Within r2SCAN, Zr5Sn2C3 (R-3m) is found to have a reflectance (450 nm) of 46 %, a reflectance (550 nm) of 51 %, a reflectance (633 nm) of 49 % and a reflectance (650 nm) of 49 %.